Crystal  Space group  System  Theory  Result
CaMgAgY  F-43m  +3.6% uniaxial strain along [110]  PET-OMat-S (machine-learned potential)  strain energy Es 5.183 meV per atom; uniaxial stress (tension positive) 1.798 GPa
MgHgPb₂P₄  I-4, no. 82  -  r2SCAN  formation energy per atom -0.03 eV/atom
CaGeF6  P312  -  r2SCAN  electron density-of-states effective mass 0.68 m0; conduction band effective density of states Nc at 300 K 1.4e+19 cm^-3; gap to the next-higher conduction band 2.78 eV; valence-band separation Ev1 − Ev2 0.00 eV
NiPbCl₆  R-3, no. 148  -  PBEsol  lowest optical-branch frequency at the BZ center (negative for an imaginary mode) 60.60 1/cm
Rb₂US₃  C2/m, no. 12  -  HSE06  calculated direct gap Eg^dir 2.62 eV
GeF₄  I-43m, no. 217  at p = 3 GPa  AK13  strong-absorption edge at α = 10 × 10⁴ cm⁻¹ 7.770 eV; reflectance at 589 nm 2.361 %; 589 nm refractive index 1.363; Im(ñ) at 589 nm 0.000; 193 nm refractive index 1.465; Im(ñ) at 193 nm 0.000
C₁₈H₁₀N₂S₂  Pmn2₁, no. 31  -  r²SCAN+rVV10  calculated direct gap Eg^dir 2.43 eV
FeScSe₃  Cmme, no. 67  -  r²SCAN+rVV10  magnetic moment per atom 0.00 μ_B/atom